Simulation summary

1. amorphous Y0.9Nb0.1O1.6 on monolayer WSe2: r2SCAN (remark: a learned potential made the glass; this method failed its lab check) insulator density 4.962 g/cm³, insulator's optical permittivity 3.912
2. film of a-Ta0.7Si0.3O2.35 on GaN: r2SCAN (remark: a learned potential made the glass) insulator density 5.44 g/cm³, insulator's optical permittivity 3.29
3. film of a-Ge0.6Ga0.4O1.8 on 4H-SiC: r2SCAN (remark: a learned potential made the glass) insulator density 3.872 g/cm³, insulator's optical permittivity 2.729
4. film of a-HfTiO4 on Ge: r2SCAN (remark: a learned potential made the glass; this method failed its lab check) insulator density 6.182 g/cm³, insulator's optical permittivity 4.397
5. film of a-MgSrO2 on 4H-SiC: r2SCAN (remark: a learned potential made the glass) insulator density 3.736 g/cm³, insulator's optical permittivity 3.114
6. film of a-TaO1.82N0.45 on 4H-SiC: r2SCAN (remark: a learned potential made the glass) insulator density 7.367 g/cm³, insulator's optical permittivity 4.704
7. film of a-Ga0.6Ta0.4O1.16N0.5 on GaN: r2SCAN (remark: a learned potential made the glass) insulator density 6.420 g/cm³, insulator's optical permittivity 4.376